Computed values

r2SCAN + SOC run on Ba2BiSbS5 (space group Cmc21) (remark: The undoped crystal's own electrons and holes change the coefficient by 10 μV/K or more up to 10²⁰ per cm³ at 300 K, up to 10²⁰ at 600 K and up to 10²⁰ at 900 K, and the second set's often at heavier doping and lower temperature too. Those values hang on the gap, and on giving electrons and holes the same relaxation time. r2SCAN can close a real gap. HSE06 gives these bands a gap of 0.22 eV) finished: intrinsic σ/τ along the a axis at 300 K = 1.5 ×10¹⁸ per Ω m s, intrinsic σ/τ along the a axis at 600 K = 4.0 ×10¹⁸ per Ω m s, intrinsic σ/τ along the a axis at 900 K = 7.3 ×10¹⁸ per Ω m s, relaxation-time-normalized electrical conductivity of the undoped crystal parallel to the b axis at 300 K = 1.2 ×10¹⁸ per Ω m s, relaxation-time-normalized electrical conductivity of the undoped crystal parallel to the b axis at 600 K = 2.6 ×10¹⁸ per Ω m s, relaxation-time-normalized electrical conductivity of the undoped crystal parallel to the b axis at 900 K = 3.7 ×10¹⁸ per Ω m s
hybrid DFT (HSE06) run on Ca2AgIn (space group P4/mmm) finished: V/N = 27.6 Å^3/atom
r2SCAN+rVV10 with HSE06 band edges run on Rb2TbScTe4 (space group P2/m) finished: Fermi-level limit for hole doping measured upward from the top of the valence band = -0.65 eV, E_C − E_F at the n-type dopability limit = -0.81 eV
hybrid DFT (HSE06) run on KEu2Cd2Sb3 (space group Pnma) finished: calculated energy gap for one spin direction = 0.61 eV
r2SCAN+U run on CrGeSbO6 (space group P42nm), calculated at 600 K finished: lattice thermal conductivity κ_L = 14 W/mK, κ_L (isotopically pure) = 15 W/mK, polycrystalline lattice thermal conductivity (100 nm grain size) = 9.2 W/mK, phonon thermal diffusivity D_ph = 4.0 mm²/s, constant-volume heat capacity = 3.63 MJ/(m³ K), anharmonic phonon linewidth as a percentage of phonon frequency (weighted by heat capacity) = 1.6
DFT (r2SCAN) run on TaW3Mo4 (space group Pmmm) finished: ħω_p (intraband, unscreened) = 7.16 eV, lowest bulk plasmon energy = 12.29 eV, negative of the ratio of the real to the imaginary part of the permittivity at 633 nm = 0.06, solar absorptance α_s (opaque) = 36 %, visible light transmittance of a 10 nm film = 19 %, spectral width of the indefinite-permittivity range = 0.00 eV
r2SCAN+D3(BJ) run on CaCdAsCl (space group R-3m) finished: electron effective mass m* = 0.19 m_0
r2SCAN+U run on Ni2ScTaO6 (space group R3), calculated at 600 K finished: phonon frequency below which 50% of the heat is carried for a grain size of 100 nm = 76 cm-1, phonon frequency below which 90% of the heat is carried for a grain size of 100 nm = 199 cm-1
DFT (r2SCAN) run on Cu6InAl6 (space group Immm) finished: L* = 88, colour parameter a* = -1, b* = -1, CIE 1976 a,b chroma = 1
a learned potential run on amorphous silicon aluminum yttrium oxynitride (Al/(Si+Al+Y) = 0.37, Y/(Si+Al+Y) = 0.17, N/(N+O) = 0.07) finished: mass density = 3.061 g/cc, number density = 76.298 atoms/nm³, average cation coordination number = 4.530
an independent-particle absorption spectrum (r2SCAN, shifted to HSE06's gap) run on AgThNTe (space group P4/nmm), gap: HSE06, wavelength: 795, thickness: 500 finished: calculated absorption onset relative to the band gap = 0.09 eV, refractive index n (λ = 795 nm) = 3.20, Δn at 795 nm = 0.095
DFT (r2SCAN) run on Nb3Sb2Te5 (space group I-43m) finished: V/N = 24.2 Å^3/atom